Simulation summary

With r2SCAN, we obtain for rhombohedral Zn$_{2}$InCr$_{3}$S$_{8}$ [R$\bar{3}$m, #166] (at 300 K) an upper cut-off frequency enclosing 50% of the integrated spectral thermal conductivity κ(ω) for 100 nm grains of 71 cm-1 and an upper cut-off frequency enclosing 90% of the integrated spectral thermal conductivity κ(ω) for 100 nm grains of 205 cm-1.

Calculations on orthorhombic ScIn$_{2}$S$_{4}$ [Imma, #74] (at 300 K) with r2SCAN yield an upper cut-off frequency enclosing 50% of the integrated spectral thermal conductivity κ(ω) for 100 nm grains of 45 cm-1 and an upper cut-off frequency enclosing 90% of the integrated spectral thermal conductivity κ(ω) for 100 nm grains of 174 cm-1.

Calculations on 4H-barium manganite (at 300 K) with r2SCAN+U yield an upper cut-off frequency enclosing 50% of the integrated spectral thermal conductivity κ(ω) for 100 nm grains of 90 cm-1 and an upper cut-off frequency enclosing 90% of the integrated spectral thermal conductivity κ(ω) for 100 nm grains of 318 cm-1.

With r2SCAN+rVV10, we obtain for orthorhombic CaGeSe$_{2}$ [Pmn2$_{1}$, #31] (at 300 K) an upper cut-off frequency enclosing 50% of the integrated spectral thermal conductivity κ(ω) for 100 nm grains of 97 cm-1 and an upper cut-off frequency enclosing 90% of the integrated spectral thermal conductivity κ(ω) for 100 nm grains of 203 cm-1.

With r2SCAN, we obtain for NaLuP2S6 [P-1] (at 300 K) an upper cut-off frequency enclosing 50% of the integrated spectral thermal conductivity κ(ω) for 100 nm grains of 33 cm-1 and an upper cut-off frequency enclosing 90% of the integrated spectral thermal conductivity κ(ω) for 100 nm grains of 143 cm-1.

Calculations on ilmenite-type TlSbO$_{3}$ [R$\bar{3}$, #148] (at 600 K) with r2SCAN+rVV10 yield an upper cut-off frequency enclosing 50% of the integrated spectral thermal conductivity κ(ω) for 100 nm grains of 120 cm-1 and an upper cut-off frequency enclosing 90% of the integrated spectral thermal conductivity κ(ω) for 100 nm grains of 315 cm-1.

Calculations on tetragonal CdBeTe$_{2}$ [I$\bar{4}$2d, #122] (at 600 K) with r2SCAN+rVV10 yield an upper cut-off frequency enclosing 50% of the integrated spectral thermal conductivity κ(ω) for 100 nm grains of 40 cm-1 and an upper cut-off frequency enclosing 90% of the integrated spectral thermal conductivity κ(ω) for 100 nm grains of 119 cm-1.

Calculations on orthorhombic SrMg$_{14}$FeO$_{16}$ [Pmmm, #47] (at 300 K) with r2SCAN+U yield an upper cut-off frequency enclosing 50% of the integrated spectral thermal conductivity κ(ω) for 100 nm grains of 175 cm-1 and an upper cut-off frequency enclosing 90% of the integrated spectral thermal conductivity κ(ω) for 100 nm grains of 443 cm-1.